First-principles data

Crystal	Symmetry	Functional	Remark	Result
Ba3BeMn2O6	C2	r2SCAN	-	net magnetic moment 0.00 μB/formula unit
CrCa2O3Cl	#129	r²SCAN+rVV10	another spin order may be lower	net magnetic moment 3.00 μB per formula unit
YSF	P-3m1	r2SCAN	-	total spin moment 0.00 μB/formula unit
ZnCo3	#225	r2SCAN	-	total magnetic moment per formula unit 5.21 μB